DFT results

L12 PdAu3 / EAM (force field) / energy of mixing from Pd and Au in the Fm-3m structure: -28.46 meV/atom